Simulation summary

| Formula | Symmetry | Functional | Result |
|---|---|---|---|
| Ba-Ag-Zn compound Ba₂AgZn₅ | Cmcm | r2SCAN meta-GGA | distance to the convex hull 73 meV/atom; cohesive energy 1.98 eV atom⁻¹; density of states at the Fermi energy 0.55 per eV per atom; bare Sommerfeld coefficient 10.32 mJ/(mol K²); crystal density 6.14 g/cm3 |
| Cs₂LaUS₄ (cesium lanthanum uranium sulfide) | P2/m | r²SCAN+rVV10 | distance to the convex hull 4 meV/atom; cohesive energy 4.99 eV atom⁻¹; density of states at the Fermi energy 0.07 per eV per atom; bare Sommerfeld coefficient 1.36 mJ/(mol K²); crystal density 5.11 g/cm3; ΔH_f (incl. SOC) -1.961 eV atom⁻¹ |
| Sc-Bi compound Sc₃Bi | I4/mmm | r2SCAN meta-GGA | distance to the convex hull 85 meV/atom; cohesive energy 4.00 eV atom⁻¹; density of states at the Fermi energy 0.54 per eV per atom; bare Sommerfeld coefficient 5.12 mJ/(mol K²); crystal density 5.95 g/cm3; ΔH_f (incl. SOC) -0.381 eV atom⁻¹ |
| Zr-Mo-Al compound Zr₄MoAl₃ | P4/mmm | r2SCAN meta-GGA | distance to the convex hull 111 meV/atom; cohesive energy 5.24 eV atom⁻¹; density of states at the Fermi energy 0.55 per eV per atom; bare Sommerfeld coefficient 10.24 mJ/(mol K²); crystal density 5.87 g/cm3 |
| Ti4CoIr3 | I4/mmm | r2SCAN meta-GGA | distance to the convex hull 27 meV/atom; cohesive energy 6.42 eV atom⁻¹; density of states at the Fermi energy 0.71 per eV per atom; bare Sommerfeld coefficient 13.36 mJ/(mol K²); crystal density 11.73 g/cm3; ΔH_f (incl. SOC) -0.817 eV atom⁻¹ |
| Sc-Rh-Ga-Sn compound Sc₃RhGa₃Sn₂ | P-62m | r2SCAN meta-GGA | distance to the convex hull 44 meV/atom; cohesive energy 4.31 eV atom⁻¹; density of states at the Fermi energy 0.28 per eV per atom; bare Sommerfeld coefficient 5.94 mJ/(mol K²); crystal density 6.50 g/cm3; ΔH_f (incl. SOC) -0.690 eV atom⁻¹ |
| La-Ir-Ga compound La₃IrGa | P-1 | r2SCAN meta-GGA | distance to the convex hull 59 meV/atom; cohesive energy 4.98 eV atom⁻¹; density of states at the Fermi energy 0.74 per eV per atom; bare Sommerfeld coefficient 8.75 mJ/(mol K²); crystal density 7.71 g/cm3; ΔH_f (incl. SOC) -0.616 eV atom⁻¹ |
| Ag₂AlGeTe₄ | Pmn2₁ | r²SCAN+rVV10 | distance to the convex hull 71 meV/atom; cohesive energy 3.18 eV atom⁻¹; density of states at the Fermi energy 0.21 per eV per atom; bare Sommerfeld coefficient 3.92 mJ/(mol K²); crystal density 5.52 g/cm3; ΔH_f (incl. SOC) -0.155 eV atom⁻¹ |